First-principles data

Q: What does HSE06 give for LiNa3O6Ti2 (space group C2/m)?
A: The calculated bandgap energy is 4.92 eV.